## Sc2TaPt9 [P4/mmm]
DFT-r2SCAN results
n(Sc 3d) per atom summed over filled states: 1.8
occupied Sc 3d band center relative to the Fermi level: -3.26 eV
n(Ta 5d) per atom summed over filled states: 3.7
occupied Ta 5d band center relative to the Fermi level: -4.21 eV
n(Pt 5d) per atom summed over filled states: 9.0
occupied Pt 5d band center relative to the Fermi level: -3.66 eV